Computed values

With HSE06, we obtain for Sn2S5 in C2/m a first-shell ⟨d⟩ at the S site of 2.584 Å.